Formula; Symmetry; System; Theory; E_vac (most electronegative element) [eV]; Total magnetic moment change ΔM upon vacancy formation [μB]
NiLa2Se2S2; I4/mmm, tetragonal; neutral missing S atom; DFT (r2SCAN); 2.07; 0.00